FeAlTiO$_{5}$ [Cmc2$_{1}$, no. 36] by r2SCAN+U -> hole mass (along b) 2.3 m_e, hole mass (along a) 3.9 m_e, hole mass (along c) 9.3 m_e